Computed values

Compound  Space group  System  Method  Calculated band gap E_g [eV]  experimental value
beta-AuSe  C2/m  +1.5% uniaxial strain along [001], other dimensions held  rev-vdW-DF2  0.0  unstrained AuSe (β, C2/m): band gap = 0.7 eV (bulk)